Q: What does r2SCAN+rVV10 give for CsSe4 (space group P21/c)?
A: The net magnetic moment is 0.00 μB/formula unit.

Task: estimate the r2SCAN result for Sr2Mg10Cd2Sn7 (space group I4mm).
Answer: net magnetic moment 0.00 μB/formula unit

Task: estimate the r2SCAN result for Ag2Hg2GaAsSe6 (space group Cm).
Answer: net magnetic moment 0.00 μB/formula unit

Q: What does rVV10 give for HfVS2Se2 (space group C2/m) (remark: another spin order may be lower)?
A: The net magnetic moment is 1.04 μB/formula unit.

Task: estimate the HSE06 result for Ni5Ag3 (space group Cmmm) (remark: doubtful: the run may have ended in a false, metastable or unconverged electronic or spin state).
Answer: net magnetic moment 3.95 μB/formula unit

Task: estimate the OFR2 result for MgMn2GeO6 (space group R3) (remark: another spin order may be lower).
Answer: net magnetic moment 2.0 μB/formula unit

Task: estimate the r2SCAN+U result for Ca3Fe7Si6O24 (space group C2).
Answer: net magnetic moment 5.00 μB/formula unit

Task: estimate the LDA (VWN) result for MnCo3Ga4 (space group P4/mmm).
Answer: net magnetic moment 2.30 μB/formula unit

Task: estimate the r2SCAN+rVV10 result for Rb3Ga10Sb7 (space group I41md).
Answer: net magnetic moment 0.00 μB/formula unit

Q: What does PBEsol+SOC give for UCoP2 (space group I4/mmm) (remark: another spin order may be lower)?
A: The net magnetic moment is 1.29 μB/formula unit.

Task: estimate the r2SCAN+rVV10 result for Pb2Se5 (space group P21212).
Answer: net magnetic moment 0.00 μB/formula unit

Task: estimate the r2SCAN result for NiZn3 (space group I4/mmm).
Answer: net magnetic moment 0.00 μB/formula unit